## RhCo3Zr4 in Pm, #6
r2SCAN results
states at the Fermi level: 0.54 per eV per atom